DFT results

Within G₀W₀@r²SCAN, spinel CdAl2O4 (Fd-3m) (start: r²SCAN, carriers: electrons) is found to have a G0W0 electron effective mass along the lightest direction of 0.34 m₀, a G₀W₀ conduction-band effective mass in the heavy-mass direction of 0.34 m₀, an assured m*$_{DOS}$,e (G₀W₀) of 0.33 m₀, a N$_v$*K* (electrons, G_0W_0) of 1 and an assured Fermi surface complexity factor for electrons from G0W0 of 1.